{"compound": "Sn2P", "space_group": "Cmcm", "method": "r²SCAN", "formation energy relative to the convex hull [meV atom⁻¹]": 105, "cohesive energy of the solid [eV atom⁻¹]": 3.23, "DOS at EF [per eV per atom]": 0.31, "unrenormalized Sommerfeld coefficient γ0 [mJ/(mol K²)]": 2.16, "crystal density [g cm⁻³]": 6.13, "formation energy E_f calculated with spin–orbit coupling (SOC) [eV atom⁻¹]": 0.076}
{"compound": "LiPu3Cl8", "space_group": "R-3m", "method": "r²SCAN+rVV10", "formation energy relative to the convex hull [meV atom⁻¹]": 37, "cohesive energy of the solid [eV atom⁻¹]": 4.30, "DOS at EF [per eV per atom]": 0.97, "unrenormalized Sommerfeld coefficient γ0 [mJ/(mol K²)]": 27.6, "crystal density [g cm⁻³]": 5.56, "formation energy E_f calculated with spin–orbit coupling (SOC) [eV atom⁻¹]": -2.295}
{"compound": "Au1 La3 N1", "space_group": "Ima2, orthorhombic", "method": "r²SCAN+rVV10", "formation energy relative to the convex hull [meV atom⁻¹]": 20, "cohesive energy of the solid [eV atom⁻¹]": 5.28, "DOS at EF [per eV per atom]": 0.65, "unrenormalized Sommerfeld coefficient γ0 [mJ/(mol K²)]": 7.65, "crystal density [g cm⁻³]": 8.21, "formation energy E_f calculated with spin–orbit coupling (SOC) [eV atom⁻¹]": -1.039}
{"compound": "La2RuAuIn", "space_group": "P21/m", "method": "r²SCAN", "formation energy relative to the convex hull [meV atom⁻¹]": 41, "cohesive energy of the solid [eV atom⁻¹]": 4.61, "DOS at EF [per eV per atom]": 0.54, "unrenormalized Sommerfeld coefficient γ0 [mJ/(mol K²)]": 6.40, "crystal density [g cm⁻³]": 8.92, "formation energy E_f calculated with spin–orbit coupling (SOC) [eV atom⁻¹]": -0.616}